crystal & space group & method & result \\
\hline
Se$_4$Tl$_3$V & I$\bar{4}$3m & DFT-r2SCAN & unit-cell volume (Z = 2) 479.1 Å³; volume per atom 29.94 Å³ \\
NaSe$_4$VZr$_2$ & R$\bar{3}$m & r2SCAN+rVV10 & unit cell volume (hexagonal axes) 492.5 Å³; number of atoms in the cell 24; volume per atom 20.52 Å³ \\
Hf$_2$PtS$_6$ & P$\bar{3}$m1 & MACE-MPA-0+D3(BJ) (machine-learned potential) & cell volume V (Z = 1) 183.5 Å³ \\
GaSbTi & Fdd2 & DFT-PBEsol & volume of the conventional unit cell (Z = 8) 431.0 Å³ \\
BaCCsFO$_3$ & P$\bar{6}$m2 & DFT-PBEsol & unit-cell volume 135.3 Å³; number of formula units Z 1 \\
KScSe2 & R-3m & WC & unit cell volume (hexagonal axes, Z = 3) 305.9 Å³; volume per atom 25.49 Å³ \\
ordered Ga$_{0.8}$Al$_{0.2}$As & Imm2 & GFN1-xTB (tight binding) & unit cell volume 471.2 Å³; number of atoms in the cell 20; volume per atom 23.56 Å³ \\
AgSiTe$_3$Zn & P2$_1$/c & DFT-r2SCAN & unit cell volume (24 atoms) 741.4 Å³; volume per atom 30.89 Å³ \\
LiNiO2 & C2/m & r2SCANh & conventional cell volume 65.60 Å³; number of formula units Z 2 \\
Al$_2$B$_2$N$_3$Sb & R3m & rev-vdW-DF2 & volume of the conventional unit cell (hexagonal axes, 24 atoms) 272.4 Å³ \\
PtAuF4 & C2/m & rMS-RPBEl & volume of the unit cell (12 atoms) 229.3 Å³; volume per atom 19.11 Å³ \\
CsGa$_5$Th$_2$ & R$\bar{3}$m & r2SCAN+rVV10 & cell volume V (hexagonal axes, 48 atoms) 1312 Å³; volume per atom 27.33 Å³ \\
AlGaSrTe$_4$ & I222 & r2SCAN+D3(BJ) & volume of the unit cell 458.3 Å³; number of atoms in the cell 14; volume per atom 32.73 Å³ \\
silver thiophosphate (Ag$_3$PS$_4$) & Pmn2$_1$ & MACE-MPA-0 (machine-learned potential) & cell volume V 355.5 Å³; number of formula units Z 2 \\
Mo$_3$Nb$_3$W & Fmm2 & DFT-PBEsol & unit cell volume 454.1 Å³; number of atoms in the cell 28 \\
Ba3SrZrW3O6N6 & Cc & r2SCAN+rVV10 & unit cell volume (Z = 4) 1131 Å³ \\
Ca$_2$LiNS & P4/mmm & DFT (LDA) & cell volume V 83.22 Å³; number of formula units Z 1; volume per atom 16.64 Å³ \\
Ag$_2$In$_4$Ti & P4/mmm & r2SCAN+rVV10 & unit-cell volume (7 atoms) 145.7 Å³ \\
AsBaO$_6$V & P$\bar{3}$1m & DFT-PBEsol & unit-cell volume (Z = 2) 244.5 Å³ \\
Ba$_3$HfO$_9$Zr$_2$ & P$\bar{3}$m1 & DFT-PBE & unit-cell volume 224.9 Å³; number of formula units Z 1 \\
wurtzite-stannite CdCu$_2$S$_4$Si & - & LAK & volume of the conventional unit cell 320.6 Å³; number of formula units Z 2 \\
BGaN$_2$ & P$\bar{6}$2m & rev-vdW-DF2 & cell volume (12 atoms) 138.0 Å³ \\
N$_6$VW$_5$ & P$\bar{6}$m2 & DFT-PBEsol & cell volume V 117.5 Å³; number of atoms in the cell 12 \\
η-manganese(II) nitride & - & DFT-r2SCAN & volume of the unit cell 105.8 Å³; number of atoms in the cell 10; volume per atom 10.58 Å³ \\
TiV$_3$ & Cmmm & DFT-PBEsol & volume of the conventional unit cell 110.8 Å³; number of formula units Z 2 \\
Sn$_3$Ti$_5$ & P6$_3$/mcm & SOGGA & unit cell volume 294.1 Å³; number of formula units Z 2 \\
3R-molybdenum ditelluride & - & r2SCAN+rVV10 & cell volume (hexagonal axes, 9 atoms) 232.4 Å³; volume per atom 25.82 Å³ \\
cubic mercuric fluoride & - & MACE-MPA-0 (machine-learned potential) & cell volume 182.3 Å³; number of atoms in the cell 12; volume per atom 15.20 Å³ \\
CoRhTi & P2/c & DFT-PBEsol & unit cell volume (24 atoms) 307.6 Å³ \\
BaLa$_3$Te$_4$ & Cmmm & r2SCAN+rVV10 & conventional cell volume (16 atoms) 569.1 Å³; volume per atom 35.57 Å³ \\
AsMg$_6$Sb$_3$ & Cm & DFT-r2SCAN & cell volume V 499.2 Å³; number of formula units Z 2 \\
Ag$_3$Ca$_2$La & Cmmm & DFT-r2SCAN & cell volume V 310.7 Å³; number of atoms in the cell 12; volume per atom 25.89 Å³ \\